With r2SCAN, we obtain for Fe4Ca5NO13 [Pm] (remark: another spin order may be lower) a total spin moment per formula unit of 0.62 μB.

Calculations on MoMgYNaO6 [P2_1] with r2SCAN yield a magnetic moment of 0.00 μB/formula unit.

With PBEsol, we obtain for CuMnYAs2 [I-4m2] (remark: not the ground state) a magnetic moment per formula unit of 2.99 μB.

With r2SCAN, we obtain for NiCrGd2Si4 [Pmmn] a total spin moment of 0.00 μB per formula unit.

Calculations on YSc4Mn5 [P4/mmm] with r2SCAN (remark: another spin order may be lower) yield a net magnetic moment of 14.21 μB/formula unit.

With PBE, we obtain for CoCu [P2/m] (remark: another spin order may be lower) a total magnetic moment per formula unit of 1.57 μB.

Calculations on BaIn2O4 [P21/c] with r2SCAN+rVV10 yield a total moment μ_tot of 0.00 μB per formula unit.

Calculations on TiAg16Ge7O24 [P1] with HSE06 yield a total spin moment of 0.00 μB per formula unit.

Calculations on In2HgIr [P4_2/mnm] with r2SCAN+rVV10 yield a total spin moment of 0.00 μB/formula unit.

Calculations on Al3Fe2Mn [Cmmm] with HSE06 (remark: another spin order may be lower) yield a total magnetic moment of 8.73 μB/formula unit.

Calculations on Zn2CdMgS4 [I-4] with r2SCAN+rVV10 yield a magnetic moment per formula unit of 0.00 μB.

Calculations on anti-ThCr2Si2-type BiEr2O2 [I4/mmm] with PBEsol (remark: other calculations of this phase find no net moment) yield a total magnetic moment of 5.67 μB/formula unit.

With PBE+U, we obtain for CoLa4NaO8 [Cmmm] a total spin moment of 0.00 μB/formula unit.

With PBEsol, we obtain for Fe4EuCaSi4 [Cmmm] (remark: another spin order may be lower) a total magnetic moment of 8.51 μB per formula unit.

With HSE06, we obtain for Sc2Se2S [C2/m] a magnetic moment of 0.00 μB per formula unit.

With PBEsol, we obtain for BeThGe [I4_1md] a magnetic moment per formula unit of 0.00 μB.

With r2SCAN, we obtain for CoMgNaH6 [F-43m] a magnetic moment per formula unit of 0.00 μB.

Calculations on wurtz-stannite ZnCu2SiS4 with r2SCAN+rVV10 yield a magnetic moment of 0.00 μB per formula unit.

Calculations on BiLa9P6S2 [P2/m] with r2SCAN yield a total moment μ_tot of 0.00 μB per formula unit.

Calculations on V2Cu5O8 [P2_1/c] with r2SCAN+U (remark: the magnetic order is undecided) yield a magnetic moment of 1.00 μB/formula unit.

With PBEsol, we obtain for Cu2AgMn [R-3m] a magnetic moment of 0.00 μB/formula unit.

Calculations on ZnMnCa [P4/nmm] with LAK (remark: another spin order may be lower) yield a magnetic moment of 3.39 μB per formula unit.

With r2SCAN+rVV10, we obtain for TaMnTe4 [P-3m1] (remark: the magnetic order is undecided) a magnetic moment of 3.31 μB per formula unit.

Calculations on Bi2CdAu2Cs2 [C2/m] with r2SCANh yield a magnetic moment of 0.00 μB per formula unit.

Calculations on La2Ag5Cd5 [Pmmm] with r2SCAN yield a total spin moment of 0.00 μB/formula unit.

Calculations on TiCa2SiO6 [P2_1/c] with r2SCAN yield a magnetic moment of 0.00 μB/formula unit.

Calculations on MgFeGe [P4/nmm] with r2SCAN yield a total spin moment of 2.51 μB/formula unit.

With r2SCAN+U, we obtain for FeCoBi2O6 [Pmn2_1] a total spin moment of 0.00 μB per formula unit.

Calculations on Cr3MnSi4 [R3] with LDA (remark: doubtful) yield a total magnetic moment per formula unit of 0.76 μB.

With r2SCANh, we obtain for Ni2MgBaLi3K3Cs2As4S4 [P-1] a net magnetic moment of 0.00 μB per formula unit.

With r2SCAN, we obtain for AlCo8Ta7Ge8 [F-43m] a magnetic moment per formula unit of 1.62 μB.

Calculations on Ta2Ni12LiCsO18 [C2/m] with r2SCAN+U yield a total magnetic moment of 0.00 μB per formula unit.